Task: estimate the DFT-r2SCAN result for BCsS4Zr (P21/m, No. 11).
Answer: E above hull 29 meV atom⁻¹, atomization energy per atom 4.82 eV atom⁻¹ and crystallographic density Dx 3.69 g/cc

Task: estimate the DFT-PBEsol result for Cd3MgSTe3 (P3m1, No. 156).
Answer: heat of formation -0.57 eV atom⁻¹

Q: What does DFT-PBEsol give for Cl6In2KY (R3, No. 146) (ordering with R3 symmetry, 60% of pairs unlike)?
A: The V/N is 32.0 Å³/atom.

Q: What does DFT-r2SCAN give for the (110) surface of TeO3 (Fddd)?
A: The surface energy per unit area is 0.50 J m⁻².